First-principles data

We ran r2SCAN+rVV10 on AgIn5Te8 (P-42m) and found that its volume per atom is 34.9 Å³/atom.

We ran r2SCAN+rVV10 on Cs2UTe3 (C2/m) and found that its volume per atom is 43.7 Å³/atom.

We ran DFT-PBEsol on B4P2AsSb (P3m1) and found that its GH is 126.0 GPa, its Hill Young's modulus EH is 291.4 GPa, its elastic constant C11 is 326.2 GPa, its elastic constant C12 is 57.55 GPa and its elastic constant C13 is 29.36 GPa.

We ran r2SCAN+rVV10 on CuMn2Te4 (Fd-3m) and found that its saturation magnetic polarisation Js is 0.47 T and its spin polarization P at the Fermi energy is 76 %.